Calculated properties

| formula | symmetry | method | real part of the dielectric function at 633 nm | Im(ε) at 633 nm |
|---|---|---|---|---|
| BaAuGa2Sn | I4mm | DFT (r2SCAN) | -0.19 | 20 |
| ZnRhSr | Pnma, No. 62 | DFT (r2SCAN) | -0.24 | 17 |
| Ca3Pt3Ge | C2/m | DFT (r2SCAN) | -2.3 | 13 |
| Al₇CuBa₂ | P-4m2, No. 115 | DFT (r2SCAN) | 0.68 | 29 |